Calculations on PbSn2GeTe4 in Cm with r2SCAN+rVV10 yield a lattice thermal conductivity in its best direction at 300 K by the Boltzmann equation in r2SCAN of 1.16 W/(m K).
With DFT (r2SCAN), we obtain for rhombohedral BaMg4SnBi2 in R-3m, No. 166 (temperature: 300) a lattice thermal conductivity in its best direction at 300 K by the Boltzmann equation in r2SCAN of 5.21 W/(m K), a mean lattice thermal conductivity with one isotope of each element at 300 K by the Boltzmann equation in r2SCAN of 4.80 W/(m K), a share of the heat-carrying phonons' scattering that is by four-phonon collisions at 300 K by the Boltzmann equation in r2SCAN of 12.7 %, a free path beyond which half of the heat is carried at 300 K by the Boltzmann equation in r2SCAN of 39.8 nm, a lattice thermal conductivity along a at 300 K by the Boltzmann equation in r2SCAN of 5.21 W/(m K) and a lattice thermal conductivity along b at 300 K by the Boltzmann equation in r2SCAN of 5.21 W/(m K).
Calculations on rhombohedral ScRhO3 in R3c, No. 161 (temperature: 300, grain: 20) with DFT (r2SCAN) yield a lattice thermal conductivity in its best direction at 300 K by the Boltzmann equation in r2SCAN of 29.61 W/(m K), a mean lattice thermal conductivity with one isotope of each element at 300 K by the Boltzmann equation in r2SCAN of 25.16 W/(m K), a share of the heat-carrying phonons' scattering that is by four-phonon collisions at 300 K by the Boltzmann equation in r2SCAN of 2.6 %, a free path beyond which half of the heat is carried at 300 K by the Boltzmann equation in r2SCAN of 65.1 nm, a lattice thermal conductivity along a at 300 K by the Boltzmann equation in r2SCAN of 22.92 W/(m K) and a lattice thermal conductivity along b at 300 K by the Boltzmann equation in r2SCAN of 22.92 W/(m K).
With r2SCAN+rVV10, we obtain for rhombohedral SnGeTe2 in R3m, No. 160 a lattice thermal conductivity in its best direction at 300 K by the Boltzmann equation in r2SCAN of 4.99 W/(m K).